Computed values

LuScZnIn (No. 139)
functional: PET-MAD-S 1.6 (machine-learned potential)
cell volume: 344.7 Å³
number of atoms in the cell: 16

LaSc<sub>2</sub>O<sub>4</sub> (No. 63)
functional: DFT-r2SCAN
unit cell volume: 355.9 Å³
number of atoms in the cell: 28

Al<sub>2</sub>S<sub>2</sub>Se (No. 109)
functional: DFT-r2SCAN
unit cell volume: 491.3 Å³
number of formula units Z: 4
volume per atom: 24.56 Å³

monoclinic Sm<sub>2</sub>O<sub>3</sub>
functional: DFT (LDA)
cell volume: 427.8 Å³
number of formula units Z: 6
volume per atom: 14.26 Å³

In5PAs4 (R3m)
functional: GFN1-xTB (tight binding)
unit cell volume (hexagonal axes, 30 atoms): 833.1 Å³

Ge<sub>3</sub>Se<sub>5</sub>F<sub>2</sub> (No. 20)
functional: HSE06+D3
cell volume (40 atoms): 934.4 Å³
volume per atom: 23.36 Å³

tetragonal BiOBr
functional: DFT-PBE
unit-cell volume (6 atoms): 147.4 Å³

FePd (No. 187)
functional: DFT-PBE
cell volume (Z = 1): 27.89 Å³
volume per atom: 13.95 Å³

CuSbS<sub>3</sub> (No. 12)
functional: BEEF-vdW
conventional cell volume: 539.8 Å³
number of formula units Z: 4
volume per atom: 26.99 Å³

ErPdPt<sub>2</sub> (No. 123)
functional: DFT-r2SCAN
conventional cell volume: 67.24 Å³
number of atoms in the cell: 4

La<sub>2</sub>Ir<sub>3</sub>RhGe<sub>4</sub> (No. 115)
functional: r²SCAN+rVV10
unit cell volume: 186.1 Å³
number of formula units Z: 1

HIrS<sub>2</sub> (No. 160)
functional: DFT-PBEsol
conventional cell volume (hexagonal axes): 192.2 Å³
number of formula units Z: 3

Sr3PCl3 (Pm-3m)
functional: DFT-PBEsol
unit-cell volume (Z = 1): 210.8 Å³

ordered Sn<sub>0.75</sub>Si<sub>0.25</sub>O<sub>2</sub> (No. 3)
functional: DFT-PBEsol
unit cell volume (12 atoms): 129.8 Å³

Li4CoFe3O8 (R-3m)
functional: r²SCAN+U
cell volume (hexagonal axes): 423.8 Å³
number of atoms in the cell: 48

NaBiZr<sub>2</sub>O<sub>6</sub> (No. 123)
functional: DFT-PBEsol
unit cell volume: 137.6 Å³
number of atoms in the cell: 10
volume per atom: 13.76 Å³

TiSiO4 (P2/c)
functional: MS2
unit cell volume: 119.3 Å³
number of atoms in the cell: 12
volume per atom: 9.944 Å³

LiFeGeO<sub>4</sub> (No. 74)
functional: r²SCAN+U
unit cell volume: 285.0 Å³
number of formula units Z: 4

FeV<sub>2</sub>TeS<sub>5</sub> (No. 8)
functional: rVV10
conventional cell volume: 345.5 Å³
number of formula units Z: 2

K<sub>2</sub>TlNpCl<sub>6</sub> (No. 14)
functional: r²SCAN+U
unit cell volume (Z = 2): 656.4 Å³

CsHf(OH)<sub>5</sub> (No. 8)
functional: DFT-r2SCAN
cell volume V: 271.7 Å³
number of formula units Z: 2

ordered Ga<sub>0.75</sub>Al<sub>0.25</sub>N (No. 160)
functional: PET-OMAD-S+D3(BJ) (machine-learned potential)
unit-cell volume (hexagonal axes): 263.2 Å³
number of atoms in the cell: 24
volume per atom: 10.96 Å³

LuGaB<sub>2</sub>O<sub>6</sub> (No. 148)
functional: DFT (LDA)
volume of the conventional unit cell (hexagonal axes, Z = 3): 289.6 Å³

Y<sub>2</sub>HfRu (No. 62)
functional: SCAN
unit cell volume: 393.8 Å³
number of formula units Z: 4
volume per atom: 24.61 Å³